DFT results

Q: What does PET-MAD-S 1.6 (machine-learned potential) give for hexagonal BaAuSn intermetallic (P6$_3$/mmc) ((11-20) plane strained biaxially by +1.5%)?
A: The energy difference ΔE with respect to the unstrained lattice is 3.055 meV/atom and the average in-plane normal stress (+ tensile, − compressive) is 0.964 GPa.

Task: estimate the evGW0 from r2SCAN result for Zn3MoN4 (Pmn21).
Answer: smallest direct gap from eigenvalue self-consistent GW0 3.78 eV